DFT results

GW (G0W0@PBEsol) gives PbZn4Te2Se3 [Cm] (on the lattice of PbCd4Te2Se3) a theoretical E_gap of 1.84 eV.
DFT-PBEsol predicts that OsRbCsO₄ [I4̄] has a theoretical E_gap of 1.34 eV.
DFT-r2SCAN predicts that Na₂KCsC₄ [Pmm2] has a theoretical E_gap of 4.00 eV.
r2SCAN+rVV10 gives rock-salt NaI a theoretical E_gap of 4.47 eV. Experimentally, it has a band gap of 5.9 eV (rock salt, mostly low-temperature values).